WC gives scandium orthophosphate (space group #65) a unit cell volume (12 atoms) of 114.7 Å³. PBEsol predicts that PdAuSn6Bi2 (space group #3) has a unit cell volume (10 atoms) of 252.3 Å³ and a volume per atom of 25.23 Å³.